crystal, symmetry, functional, result
MgZn7Se8, F-43m, r²SCAN, band gap's slope at 300 K (by thermal expansion) -0.08 meV/K; band gap's zero point shift (by thermal expansion) -18 meV; band gap's shift at 300 K (by thermal expansion) -31 meV
wurtzite-derived cadmium germanium nitride, -, r²SCAN, band gap's slope at 300 K (by vibrations at a fixed lattice) -0.37 meV/K; band gap's zero point shift (by vibrations at a fixed lattice) -184 meV; band gap's shift at 300 K (by vibrations at a fixed lattice) -250 meV
Al₂GeSe, I-42d, r²SCAN, band gap's slope at 300 K (by vibrations at a fixed lattice) -0.49 meV/K; band gap's zero point shift (by vibrations at a fixed lattice) -92 meV; band gap's shift at 300 K (by vibrations at a fixed lattice) -190 meV
ZnScRhO₄, Imma, r²SCAN, band gap's slope at 300 K -0.40 meV/K; band gap's zero point shift -290 meV; band gap's shift at 300 K -344 meV; band gap's change from 0 to 300 K -54 meV; mean electronic permittivity 5.40